orthorhombic Be31NiO32 [Fmm2]; r2SCAN (remark: the magnetic order is undecided); magnetic moment: 0.03 μB per atom
tetragonal NaLi2TcO4 [I-42m]; r2SCAN; magnetic moment: 0.00 μB per atom
monoclinic Ba3V4(PO4)6 [P21]; r2SCAN+U; magnetic moment: 0.22 μB per atom
rhombohedral LuCo3 [R-3m]; BLYP; magnetic moment: 0.91 μB per atom